Within r2SCAN, CdMn4Se8 [F-43m] is found to have a total magnetic moment per atom of 1.08 μB per atom.

Mg<sub>2</sub>Ge(111) covered by Sr<sub>2</sub>NI(10-14) was studied in r2SCAN+rVV10, where its work per unit area to separate the interface into two free surfaces equals 0.853 J m⁻², its shortest interatomic distance across the interface equals 2.03 Å and its interface dipole potential equals -0.829 eV.

rhombohedral AuGe<sub>2</sub>Rh [R-3m] was studied in r2SCAN, where its interband ε<sub>2</sub> at 3 eV equals 21 and its interband ε<sub>2</sub> at 5 eV equals 12.

Within r2SCAN+rVV10, BaHBr(001) covered by CuCrO<sub>2</sub>(1-102) is found to have a work per unit area to separate the interface into two free surfaces of 0.448 J m⁻², a shortest interatomic distance across the interface of 2.61 Å and an interface dipole potential of -0.00432 eV.

trigonal Ag<sub>3</sub>Au<sub>3</sub>In<sub>5</sub>Pt [P3m1] was studied in N12, where its average volume per atom equals 21.5 Å³/atom.

Within HSE06, tetragonal FeLa<sub>2</sub>Rh<sub>4</sub>Sb<sub>3</sub> [P-4m2] is found to have a D(E) averaged from about 0.2 eV below to about 0.2 eV above E<sub>F</sub> of 0.348 states/eV per atom, a spin polarization near the Fermi level of -29.43 % and a max. atomic spin moment m<sub>s</sub> of 3.476 Bohr magnetons.

monoclinic AgSSe [P2/m] was studied in r2SCAN, where its formation energy equals -0.07 eV per atom.

Within r2SCAN, CaY4 [I4/m] is found to have a Ca 3d PDOS at E<sub>F</sub> (states/eV/Ca atom) of 0.43 and an Y 4d PDOS at E<sub>F</sub> (states/eV/Y atom) of 0.79.